orthorhombic MgZnZrO₄ (space group Imma) was studied in DFT-r2SCAN, where its size of the Zn NMR quadrupolar coupling CQ equals 7.56 MHz, its highest-frequency Zn NQR line equals 2.11 MHz, its electric field gradient Vzz at Zr equals -6.82 ×10²¹ V/m², its EFG asymmetry (Zr) equals 0.84, its size of the Zr NMR quadrupolar coupling CQ equals 29.0 MHz and its highest-frequency Zr NQR line equals 7.88 MHz.
tetragonal Nb₂Ni₂Zn (space group P4/mbm) was studied in DFT-r2SCAN, where its size of the Ni NMR quadrupolar coupling CQ equals 15.0 MHz, its highest-frequency Ni NQR line equals 7.59 MHz, its electric field gradient Vzz at Zn equals 3.76 ×10²¹ V/m², its EFG asymmetry (Zn) equals 0.00, its size of the Zn NMR quadrupolar coupling CQ equals 11.1 MHz and its highest-frequency Zn NQR line equals 3.32 MHz.